DFT results

Crystal, Space group, Method, Mean nearest-neighbour (NN) distance of molybdenum for a coordination number of 12 [Å]
Ta3MoAu2, No. 38, DFT-r2SCAN, 2.921